Simulation summary

Compound & Symmetry & Theory & Volume of the conventional unit cell [Å³] & Number of atoms in the cell \\
\hline
Be$_3$MgS$_3$Se & Pmm2, #25 & PET-OMat-S (machine-learned potential) & 137.1 & 8 \\
In$_3$P$_2$Sb & P3m1, #156 & AM05 & 173.6 & 6 \\